Calculated properties

GeSi3 (Pmn21) was studied in LDA, where its cell volume V (8 atoms) equals 162.6 Å³.

rhombohedral Pb$_2$SSe (R-3m) was studied in PBEsol, where its cell volume V (hexagonal axes, 12 atoms) equals 323.5 Å³.

trigonal CuGaOS (P3m1) was studied in PBEsol, where its volume of the conventional unit cell (Z = 1) equals 59.24 Å³.

monoclinic Sc$_6$S$_5$ (C2/m) was studied in r²SCAN, where its conventional cell volume (Z = 2) equals 410.5 Å³.

Within PBEsol, Sc5Ir4Pd (P4/mmm) is found to have a conventional cell volume (Z = 1) of 164.6 Å³ and a volume per atom of 16.46 Å³.

Within PBEsol, Rb4TiPtCl12 (P-3m1) is found to have a cell volume of 485.9 Å³, a number of formula units Z of 1 and a volume per atom of 27.00 Å³.

Within r²SCAN, tetragonal Co$_4$Pt$_5$ (I4/mmm) is found to have a conventional cell volume (18 atoms) of 245.2 Å³ and a volume per atom of 13.62 Å³.

monoclinic Ti$_8$C$_3$N$_4$ (C2/m) was studied in r²SCAN, where its unit cell volume equals 310.8 Å³, its number of atoms in the cell equals 30 and its volume per atom equals 10.36 Å³.

tetragonal HfTiS$_4$ (I-4m2) was studied in PBE, where its volume of the unit cell equals 267.6 Å³ and its number of formula units Z equals 2.

Within PBEsol, tetragonal MnSn$_2$ (I4/mcm) is found to have a unit cell volume (Z = 4) of 224.3 Å³.

orthorhombic MoW$_2$C (Cmcm) was studied in r²SCAN, where its unit cell volume (16 atoms) equals 207.8 Å³.

Within PBEsol, trigonal Ga$_3$As$_2$Sb (P31m) is found to have a conventional cell volume (Z = 2) of 294.4 Å³ and a volume per atom of 24.53 Å³.

cubic Zn$_3$Au (Fm-3m) was studied in PET-OMAD-S (machine-learned potential), where its conventional cell volume equals 234.2 Å³, its number of formula units Z equals 4 and its volume per atom equals 14.64 Å³.

Tb2O3 (C2/m) was studied in r²SCAN, where its unit cell volume (Z = 6) equals 418.8 Å³.

BaBe2MgB2O6F2 (P-3) was studied in HSE06, where its volume of the unit cell (Z = 1) equals 141.3 Å³.

Within r²SCAN, hexagonal ZrNiCu (P-62m) is found to have a unit-cell volume (9 atoms) of 133.2 Å³.